RuSc$_{6}$P$_{2}$ (P-62m) by r²SCAN -> average Bader volume of Sc 12.7 Å³, average Bader volume of Ru 37.4 Å³, average Bader volume of P 29.9 Å³
SbS (P-3m1), in the BiS lattice by rev-vdW-DF2 -> electronic density of states near the Fermi level (within about 0.4 eV) 0.156 states/eV per atom
TaNbAl6 (Amm2) by vdW-DF3-opt2 (remark: doubtful: it includes the strain energy of another functional's geometry) -> E$_{form}$ -0.36 eV atom⁻¹
Sc$_{2}$SbN (P4/nmm) by r²SCAN -> 450 nm reflectance 41 %, 550 nm reflectance 40 %, 633 nm reflectance 39 %, 650 nm reflectance 39 %
AlCo$_{2}$Y$_{2}$ (Cmmm) by r²SCAN -> average volume per atom 19.9 Å³/atom
Ga$_{6}$AuRu$_{5}$ (Immm) by r²SCAN -> avg. Im ε$_{inter}$ for λ from 800 to 2500 nm 28
Ge$_{2}$P$_{2}$S$_{6}$ (Pc) by r2SCAN and r2SCAN+rVV10 -> electronic part of the relative permittivity (ε$_{el}$) 6.33, ionic dielectric constant ε$_{ion}$ 7.04, optical index n 2.52, birefringence δ 0.276, reflectivity below the band gap 0.186, electronic polarizability 34.8 Å³ per formula unit
CuSrSi$_{3}$ (I4mm) by r²SCAN -> average volume per atom 17.9 Å³/atom
TaAgS$_{3}$ (Cmcm) by HSE06 (remark: doubtful) -> calculated band gap 0.43 eV
(Ag$_{0.1}$Cu$_{0.9}$)$_{2}$ZnSnS$_{4}$ (I-42m), substitutionally disordered alloy by r²SCAN -> mixing energy per atom (ΔE$_{mix}$) 2.8 meV/atom, alloy interaction parameter 0.124 eV per shared site, mass density 4.63 g/cm3, (V − V$_{Vegard}$)/V$_{Vegard}$ -0.1 %
PbSrSeO$_{6}$ (P312), in the SrPbTeO$_{6}$ lattice by PBEsol -> calculated direct band gap 1.221 eV
GaPd$_{4}$Sc (C2/m) by r²SCAN -> Ga NQCC (absolute value) 5.97 MHz, position of the highest-frequency peak in the gallium NQR spectrum 3.27 MHz
AuScGe (F-43m) by r²SCAN -> Froehlich coupling parameter of the electron polaron 0.059, stabilisation energy of the electron polaron 1.6 meV, e⁻ polaron eff. mass 0.66 mₑ, hole polaron coupling constant (Froehlich alpha) 0.048, hole polaron binding energy 1.3 meV, m$_{pol}$ (holes) 0.49 mₑ
W$_{4}$MgO$_{12}$ (P-42m) by r2SCAN+U -> average partial charge on magnesium by Bader partitioning 1.80 e, average partial charge on tungsten by Bader partitioning 3.11 e, average partial charge on oxygen by Bader partitioning -1.19 e
Zn8TeSe7 (F-43m), Al on Zn's site, site 16e at 0.13 0.13 0.13, in the growth that favours it most by r2SCAN with HSE06 band edges (remark: further charges may be stable) -> energy of formation for net charge +1 with the electron chemical potential at the VBM -1.32 eV, energy of formation for net charge 0 with the electron chemical potential at the VBM 0.79 eV
HoCrTeO6 (P-31c) by HSE06 -> electronic part of the relative permittivity (ε$_{el}$) 3.81, optical index n 1.95, birefringence δ 0.155, reflectivity below the band gap 0.104, electronic polarizability 12.6 Å³ per formula unit